Calculated properties

orthorhombic thorium platinum silicide ThPt2Si2 in #69
functional: SevenNet-l3i5 (machine-learned potential)
cell volume (Z = 4): 362.9 Å³
volume per atom: 18.15 Å³

Li2Mg5Ga4Te12 in I-4
functional: DFT (r2SCAN)
cell volume (Z = 2): 1475 Å³

monoclinic AlB7N6P2 in #6
functional: optB88-vdW
cell volume (Z = 1): 193.8 Å³
volume per atom: 12.12 Å³

Pr2PdGa12 in P4/nbm
functional: DFT (r2SCAN)
cell volume: 575.7 Å³
number of formula units Z: 2

LiTiPtGa in F-43m
functional: TPSS
cell volume: 227.2 Å³
number of formula units Z: 4

Mn2InC in P63/mmc
functional: DFT (r2SCAN)
cell volume (Z = 2): 103.0 Å³

BaLuP2O8 in P-3m1
functional: DFT (r2SCAN)
cell volume: 188.0 Å³
number of atoms in the cell: 12
volume per atom: 15.67 Å³

TiSn2O6 in P-31m
functional: r2SCAN+rVV10
cell volume (9 atoms): 100.7 Å³
volume per atom: 11.19 Å³

cubic Nb-Pd compound Nb3Pd in #223
functional: DFT (r2SCAN)
cell volume: 138.6 Å³
number of formula units Z: 2
volume per atom: 17.32 Å³

trigonal Al3PBi2 in #156
functional: DFT (r2SCAN)
cell volume: 167.6 Å³
number of formula units Z: 1

rhombohedral barium calcium iodide BaCa3I8 in #166
functional: r2SCAN+rVV10
cell volume (hexagonal axes): 1559 Å³
number of formula units Z: 3

Ba2NH in P-3m1
functional: r2SCANh
cell volume: 92.12 Å³
number of formula units Z: 1

MoZr2TiN4 in Cmmm
functional: DFT (r2SCAN)
cell volume (Z = 2): 175.4 Å³

monoclinic Bi4Sb2Te9 in #12
functional: PET-OMat-S+D3(BJ) (machine-learned potential)
cell volume: 1000 Å³
number of formula units Z: 2

orthorhombic ZnSiO3 in #62
functional: rigid-ion Morse (force field)
cell volume: 171.3 Å³
number of atoms in the cell: 20

2H-InSe in #194
functional: HSE06+D3
cell volume (8 atoms): 226.3 Å³

orthorhombic ordered Ga0.6Al0.4N in #44
functional: DFT-PBEsol
cell volume: 220.2 Å³
number of atoms in the cell: 20

rhombohedral cesium lanthanum uranium sulfide Cs3La3US8 in #166
functional: r2SCAN+rVV10
cell volume (hexagonal axes, 45 atoms): 1519 Å³
volume per atom: 33.76 Å³

hexagonal TaB2
functional: PW91
cell volume (3 atoms): 27.66 Å³

TmAu3 in Pmmn
functional: vdW-DF3-opt2
cell volume: 152.6 Å³
number of atoms in the cell: 8

hexagonal Mo4GaSiC2 in #187
functional: DFT (r2SCAN)
cell volume (Z = 1): 104.4 Å³

monoclinic Sr4Al2Ge2BiAs in #6
functional: WC
cell volume (10 atoms): 304.8 Å³

orthorhombic hafnium molybdenum nitride HfMo2N in #65
functional: r2SCAN-L
cell volume (8 atoms): 117.0 Å³

cubic sodium strontium molybdenum oxide Na3SrMo4O12 in #229
functional: DFT (r2SCAN)
cell volume (Z = 2): 472.4 Å³

trigonal strontium cadmium arsenide SrCd2As2 in #164
functional: DFT (r2SCAN)
cell volume (5 atoms): 129.5 Å³

trigonal Zr-Au-Cd compound Zr2Au4Cd3 in #164
functional: DFT-PBEsol
cell volume: 169.5 Å³
number of atoms in the cell: 9

monoclinic ordered Cd0.5Zn0.5Te in #8
functional: hybrid DFT (HSE06)
cell volume: 512.5 Å³
number of atoms in the cell: 16

orthorhombic In2Al3N4Sb in #44
functional: DFT (r2SCAN)
cell volume (Z = 2): 299.9 Å³

Ba2PbSrO4 in P4/mmm
functional: DFT-PBEsol
cell volume: 151.2 Å³
number of formula units Z: 1

Pt7Ag5 in P2/m
functional: EAM (force field)
cell volume (12 atoms): 183.9 Å³

tetragonal scandium ruthenium germanide ScRu2Ge2 in #139
functional: DFT (r2SCAN)
cell volume: 168.3 Å³
number of atoms in the cell: 10

cubic SrSi2
functional: DFT (r2SCAN)
cell volume: 279.6 Å³
number of atoms in the cell: 12